* Mo: GGA-PBEsol unit cell volume (2 atoms) 30.73 Å³
* MnVO4 (space group Cmcm): MACE-MPA-0 (machine-learned potential) (remark: doubtful: it relaxed to a cell whose proportions differ from the given one's by over 8%) unit cell volume (Z = 4) 308.5 Å³, volume per atom 12.85 Å³
* orthorhombic RbCu₁₀MnSb₄S₁₂Cl (space group Fmm2): HSE unit cell volume 2455 Å³, number of atoms in the cell 116, volume per atom 21.16 Å³
* monoclinic Ta₂WO₇ (space group P2₁): r2SCAN+rVV10 unit cell volume 685.8 Å³, number of formula units Z 6, volume per atom 11.43 Å³
* orthorhombic In₄As₃Sb (space group Pmm2): PET-MAD-S 1.6 (machine-learned potential) unit cell volume 239.4 Å³, number of formula units Z 1
* trigonal Cd₇Sn₂ (space group P-31m): GGA-PBEsol unit cell volume (Z = 1) 202.7 Å³
* monoclinic La₄PAsSb₂ (space group P2/m): PET-OMAD-S (machine-learned potential) unit cell volume 247.1 Å³, number of formula units Z 1, volume per atom 30.89 Å³
* monoclinic ordered Hg₀.₂₅Cd₀.₇₅S (space group Cm): SevenNet-0 (machine-learned potential) unit cell volume (16 atoms) 424.3 Å³